DFT results

crystal & symmetry & case & method & remark & result & experimental value \\
\hline
Sr$_8$As$_3$PBr$_4$ & R-3m, no. 166 & - & r2SCAN+rVV10 & - & nearest neighbours (Sr–P) 3.01 Å; nearest neighbours (Sr–As) 3.04 Å; nearest neighbours (Sr–Br) 3.33 Å & - \\
Al$_3$GaBP$_5$ & Cm, no. 8 & under uniaxial strain of +2% in the [001] direction & GGA-PBEsol & - & hole mass (harmonic mean over directions) 0.295 m_e; energy relative to the unstrained cell 2.531 meV/atom; uniaxial stress, positive in tension 2.267 GPa & - \\
PdTe(10-10) [P6$_3$/mmc] grown on InGaO$_3$(11-20) [P6$_3$/mmc] & - & - & r2SCAN+rVV10 & - & shortest distance across 2.75 Å; interface dipole -0.25 eV & - \\
Ti$_2$V$_4$In$_3$C$_3$ & C2/c, no. 15 & - & r²SCAN & - & field gradient Vzz (Ti) 1.95 ×10²¹ V/m²; field gradient's asymmetry (Ti) 0.27; quadrupole coupling size (Ti) 11.7 MHz; highest NQR line (Ti) 2.48 MHz & - \\
Au$_2$GaPb$_2$ & Cmc2$_1$, no. 36 & uniaxial ε_[100] = -2.25%, ε$_⊥$ = 0 & GGA-PBEsol & - & density of states within about 0.2 eV of the Fermi level 0.323 states/eV per atom; energy relative to the unstrained cell 3.653 meV/atom; uniaxial stress, positive in tension -2.066 GPa & - \\
ZnGeN2 & I-42d & electrons & r2SCAN+SOC & - & highest power factor over relaxation time (300 K) 1.8 ×10¹⁰ W/(m K² s); highest power factor over relaxation time (600 K) 4.8 ×10¹⁰ W/(m K² s); highest power factor over relaxation time (900 K) 8.7 ×10¹⁰ W/(m K² s) & - \\
Zr6ON & R32 & - & r²SCAN & - & mean interband ε2 from 800 to 2500 nm 35 & - \\
Ti$_7$Rh & Immm, no. 71 & - & r²SCAN & - & shear modulus 48 GPa & - \\
SrYCuSe$_3$ & P2$_1$/m, no. 11 & - & HSE & - & shortest distance between two atoms 2.495 Å & - \\
CrTiTaO$_6$ & P4$_2$nm, no. 102 & - & r²SCAN & - & shear modulus 110 GPa; Young's modulus 285 GPa & - \\
Nb$_2$Mn$_3$Co & R-3m, no. 166 & - & WC & doubtful: it includes the strain energy of another functional's geometry & energy of formation -0.21 eV per atom & - \\
Y$_2$OSe$_2$ & Pnma, no. 62 & - & r²SCAN & - & gap slope with pressure -40.7 meV/GPa; calculated gap slope with log volume 2.97 eV; calculated least direct gap slope with log volume 2.97 eV; hydrostatic bulk modulus 72.9 GPa & - \\
K$_2$BiMoO$_4$(PO$_4$) & Ibca, no. 73 & - & r²SCAN & - & strongest infrared line 928 cm-1; strongest infrared line's intensity 1482 km/mol; total infrared intensity 9193 km/mol; highest polar longitudinal frequency 1105 cm-1 & - \\
Ba$_3$Pt$_4$Bi$_4$ & Immm, no. 71 & - & r2SCAN+rVV10 & - & nearest neighbours (Pt–Pt) 2.67 Å; nearest neighbours (Pt–Bi) 2.72 Å; nearest neighbours (Ba–Pt) 3.49 Å; nearest neighbours (Ba–Bi) 3.56 Å & - \\
Mg$_2$Sc$_2$Co & I4/mmm, no. 139 & at a pressure of 8 GPa & LAK & - & net moment 0.20 μB per atom & - \\
SrV$_2$O$_6$(100) [Pnma] grown on MgI$_2$(0001) [P-3m1] & - & - & r2SCAN+rVV10 & - & work of separation 0.102 J/m²; shortest distance across 3.14 Å; interface dipole 0.0552 eV & - \\
Ca$_2$NiB$_{10}$ & Pbam, no. 55 & - & r²SCAN & - & states at the Fermi level per eV per atom of its element (Ca 3d) 0.049; states at the Fermi level per eV per atom of its element (Ni 3d) 0.14; states at the Fermi level per eV per atom of its element (B 2p) 0.056 & - \\
NaH$_3$N$_3$C$_3$O$_3$Cl & R3m, no. 160 & (0001) in-plane biaxial strain of -2.25%, no out-of-plane cell relaxation & r²SCAN & - & lowest optical phonon at the zone centre (negative if imaginary) 24.39 cm⁻¹; mean electronic relative permittivity 2.343; long-wavelength refractive index (mean over directions) 1.531; birefringence (extraordinary less ordinary index) -0.238 & - \\
AlB2-type CaGa2 & P6/mmm & - & r²SCAN & - & elastic constant (C11) 135 GPa; elastic constant (C12) 27.3 GPa; elastic constant (C13) 31.4 GPa; elastic constant (C33) 49.8 GPa; elastic constant (C44) 29.9 GPa & - \\
CsAl(NH2)4 & P4/n & - & r2SCAN+rVV10 & - & distance to the next valence band 0.00 eV & - \\
Al$_2$Te$_3$ & Cmc2$_1$, no. 36 & - & r²SCAN & - & density 4.42 g/cm³; energy above competing phases 23 meV/atom; cohesive energy 3.34 eV/atom & Al2Te3 (disordered-vacancy wurtzite type, P63mc): density = 4.54 g/cm³; Al2Te3 (phase not stated): cohesive energy = 3.36 eV per atom (heats of formation) \\
Fe$_6$CoGe & R-3m, no. 166 & - & r²SCAN & metallic, and in good metals electrons carry most of the heat & bulk over shear modulus 2.42; longitudinal sound speed 5.66 km/s; transverse sound speed 2.92 km/s; mean sound speed 3.27 km/s; Debye temperature 428 K; minimum lattice thermal conductivity 1.2 W/(m K) & - \\
Mg$_2$Rh$_2$Al & P4/mbm, no. 127 & - & r²SCAN & - & states at the Fermi level 0.23 per eV per atom & - \\
Ca$_5$Si$_2$N$_6$ & C2/m, no. 12 & - & r²SCAN & - & vibrational free energy (50 K) 72 meV/atom; vibrational free energy (100 K) 71 meV/atom; vibrational free energy (200 K) 63 meV/atom; vibrational free energy (298 K) 48 meV/atom; vibrational free energy (600 K) -34 meV/atom; vibrational free energy (1000 K) -196 meV/atom & - \\